With r²SCAN+rVV10, we obtain for CdZn3CrON4 in P1 a unit cell volume of 119.3 Å³ and a number of formula units Z of 1.
Calculations on Rb<sub>2</sub>Cu<sub>3</sub>CrF<sub>12</sub> in C2/m with r²SCAN+U yield a cell volume V (Z = 2) of 527.8 Å³.
Calculations on Pd<sub>6</sub>As in P4/mmm with r²SCAN yield a unit cell volume (Z = 1) of 109.3 Å³.
With GGA-PBEsol, we obtain for La<sub>4</sub>CoNi<sub>3</sub>O<sub>10</sub> in P-1 a unit cell volume (Z = 1) of 218.5 Å³.
Calculations on CsY<sub>10</sub>Ni<sub>8</sub>Bi<sub>8</sub>Te<sub>4</sub> in Pm with r²SCAN+rVV10 yield a volume of the unit cell of 841.6 Å³, a number of atoms in the cell of 31 and a volume per atom of 27.15 Å³.
With r²SCAN, we obtain for CuZn<sub>2</sub>AlTe<sub>4</sub> in C2 a unit-cell volume (16 atoms) of 447.7 Å³.
Calculations on V2CoC in R3m with r²SCAN yield a cell volume (hexagonal axes, Z = 3) of 130.5 Å³ and a volume per atom of 10.88 Å³.
Calculations on PuSi<sub>3</sub> in P4/mmm with SevenNet-0 (machine-learned potential) yield a volume of the conventional unit cell of 64.22 Å³ and a number of formula units Z of 1.
Calculations on LiCa<sub>4</sub>GaAs<sub>4</sub> in Cm with MACE-MPA-0+D3(BJ) (machine-learned potential) yield a unit-cell volume of 464.5 Å³ and a number of atoms in the cell of 20.
With r²SCAN+rVV10, we obtain for Ca<sub>2</sub>AuAs in Amm2 a cell volume V (Z = 2) of 194.7 Å³.
With r²SCAN+U, we obtain for inverse spinel cobalt ferrite in P4<sub>1</sub>22 a volume of the conventional unit cell of 296.2 Å³ and a number of atoms in the cell of 28.
Calculations on Mg<sub>2</sub>Zn<sub>3</sub>Ga<sub>4</sub> in Fmmm with r²SCAN yield a volume of the conventional unit cell (Z = 4) of 614.5 Å³ and a volume per atom of 17.07 Å³.